Calculated properties

[DFT-r2SCAN] Al4NiY2Ge2 [I4/mmm, No. 139]: g(EF) = 0.33 per eV per atom
[DFT-r2SCAN] RuFeZrHf [F-43m, No. 216]: g(EF) = 0.36 per eV per atom
[DFT-r2SCAN] Ba2CaRuO6 [Fm-3m]: g(EF) = 0.60 per eV per atom
[DFT-r2SCAN] Sc3Mg3PdPt2 [P-62m]: g(EF) = 0.91 per eV per atom
[DFT-r2SCAN] ZnMgCa [Pbcm, No. 57]: g(EF) = 0.47 per eV per atom
[DFT-r2SCAN] MnZr3Sc3Te2 [P-62m, No. 189]: g(EF) = 0.64 per eV per atom
[DFT-r2SCAN] Ag5ScY4 [P4/mmm, No. 123]: g(EF) = 0.59 per eV per atom
[DFT-r2SCAN] Zr3CSb [Cmcm, No. 63]: g(EF) = 0.45 per eV per atom
[DFT-r2SCAN] Fe2La2B2C [C2/m, No. 12]: g(EF) = 0.52 per eV per atom
[DFT-r2SCAN] Ga2ZnPd4Ni [P4/mmm, No. 123]: g(EF) = 0.42 per eV per atom
[DFT-r2SCAN] Nb6CoGa2 [P-62m]: g(EF) = 0.57 per eV per atom
[DFT-r2SCAN] MgPdAu [P63/mmc]: g(EF) = 0.29 per eV per atom
[DFT-r2SCAN] NpPtMg2O8 [Cmmm, No. 65]: g(EF) = 0.25 per eV per atom
[DFT-r2SCAN] Pt9Ca3B2As [P-3m1, No. 164]: g(EF) = 0.26 per eV per atom
[DFT-r2SCAN] Hf3Ge2P [Immm, No. 71]: g(EF) = 0.33 per eV per atom
[DFT-r2SCAN] Sn2Co2Ba [C2/c, No. 15]: g(EF) = 0.45 per eV per atom
[DFT-r2SCAN] Zn2Ag2Sr [I4/mmm, No. 139]: g(EF) = 0.47 per eV per atom
[DFT-r2SCAN] PtLa [Pnma, No. 62]: g(EF) = 0.55 per eV per atom
[DFT-r2SCAN] In21Pd10Sm4 [C2/m, No. 12]: g(EF) = 0.31 per eV per atom
[DFT-r2SCAN] Au6Cu2Pd [C2/m, No. 12]: g(EF) = 0.30 per eV per atom
[DFT-r2SCAN] Cu4Mg2Y [I4/mmm, No. 139]: g(EF) = 0.52 per eV per atom
[r2SCAN+U] Sr2V2OF10 [Cmce]: g(EF) = 0.42 per eV per atom
[DFT-r2SCAN] Sc2Co3Rh [P63/mmc]: g(EF) = 0.49 per eV per atom
[DFT-r2SCAN] Zr6OS [R-3, No. 148]: g(EF) = 0.45 per eV per atom